First-principles data

crystal  symmetry  system  method  result
Hf1 O3 Sn1  R3m  -  GGA-PBEsol  frequency of the lowest Γ-point optical mode (negative values denote imaginary frequencies) 121.2 cm^-1; mean high-frequency relative permittivity 5.846; zero-frequency electronic refractive index (directional average) 2.418; birefringence (n_e − n_o) -0.083
P1 Rb3 Te4  I4̄3m  -  r²SCAN  frequency of the lowest Γ-point optical mode (negative values denote imaginary frequencies) 30.47 cm^-1
Ge1 O4 V1  I4̄  -  HISS  frequency of the lowest Γ-point optical mode (negative values denote imaginary frequencies) 127.4 cm^-1
TaPd3  Pmmn  -  r²SCAN  frequency of the lowest Γ-point optical mode (negative values denote imaginary frequencies) 93.54 cm^-1
rock-salt GaN  Fm3̄m  (111) in-plane biaxial strain of -2%  HSE  frequency of the lowest Γ-point optical mode (negative values denote imaginary frequencies) 299.6 cm^-1
Cd2 Ni3 Si1  R3̄m  -  LDA  frequency of the lowest Γ-point optical mode (negative values denote imaginary frequencies) 113.5 cm^-1
As1 Ga2 P1  P3m1  -  GGA-PBEsol  frequency of the lowest Γ-point optical mode (negative values denote imaginary frequencies) 40.52 cm^-1
TaNbCo6  Fm-3m  -  HSE  frequency of the lowest Γ-point optical mode (negative values denote imaginary frequencies) 105.9 cm^-1
Ba1 O6 Sb2  P4/mmm  +2% biaxial strain in (001), no Poisson relaxation  HSE  frequency of the lowest Γ-point optical mode (negative values denote imaginary frequencies) 119.5 cm^-1
Hf2 Sc9 Zr1  Immm  -2.25% strain applied along the [010] axis  SevenNet-0 (machine-learned potential)  frequency of the lowest Γ-point optical mode (negative values denote imaginary frequencies) 46.77 cm^-1
Cu2 Pt1 Ti1  P4/mmm  in the unit cell of HfPtCu₂  r²SCAN  frequency of the lowest Γ-point optical mode (negative values denote imaginary frequencies) 90.47 cm^-1
Cu4 Sn1  I4/m  (001) in-plane biaxial strain of +0.8%  HSE  frequency of the lowest Γ-point optical mode (negative values denote imaginary frequencies) 89.96 cm^-1